[DFT-r2SCAN] TcTi3Zr5(21-31) surface (R3): surface energy per unit area = 1.9 J/m²
[DFT-r2SCAN] Ni3Ca5(001) surface (I4/mcm), alternative slab cut, spin polarization off: surface energy per unit area = 0.6 J/m²